With PBEsol+DMFT at 600 K, paramagnetic, we obtain for Ca$_3$Cu$_2$O$_4$Cl$_2$ [I4/mmm, tetragonal] (double counting: following, kelvin: 600) a local magnetic moment at long times in dynamical mean-field theory of 0.8 Bohr magnetons and a largest equal-time local moment ⟨m_z²⟩^(1/2) from dynamical mean-field theory (DMFT) of 0.91 Bohr magnetons.